Compound; Space group; System; Method; Second-best-axis μ_p at 600 K computed with AMSET [cm²/Vs]; Relative contribution of polar optical phonons to hole scattering in the pure crystal at 600 K [%]; Fröhlich scattering rate for holes in the pristine material at 600 K [per ps]; μ_h (p = 10¹⁹ cm⁻³, 600 K, AMSET) [cm²/Vs]; AMSET electrical conductivity at 600 K for a hole concentration of 10¹⁹ cm⁻³ [S/cm]; Doping-optimised p-type AMSET power factor along the most favourable axis at 600 K [μW/(cm K²)]
PdCuSbS3; P2_12_12_1; temperature: 600, carriers: holes, doping: 19; DFT-r2SCAN; 10; 92; 118.2; 9; 15; 15.3